* BeHg2Zn2Se5 [I-4m2]: HSE06 unit cell volume (Z = 2) 482.1 Å³
* SiC [P3m1]: GFN1-xTB (tight binding) (remark: doubtful: it relaxed to a cell whose proportions differ from the given one's by over 8%) unit cell volume 70.83 Å³, number of atoms in the cell 6
* CsSbSiS4 [P21]: PBE unit cell volume (14 atoms) 424.8 Å³, volume per atom 30.34 Å³
* NbPt2 [Immm]: HISS unit cell volume 93.08 Å³, number of formula units Z 2
* GeSi2O6 [C2]: PBE unit cell volume (Z = 2) 245.8 Å³
* Na2SiN2 [I-42d]: HSE06 unit cell volume (20 atoms) 226.4 Å³
* LiLaRhSi2 [F222]: r2SCAN+SOC unit cell volume (20 atoms) 356.9 Å³, volume per atom 17.85 Å³
* indium(III) nitride [F-43m]: PBE unit cell volume 127.9 Å³, number of formula units Z 4, volume per atom 15.99 Å³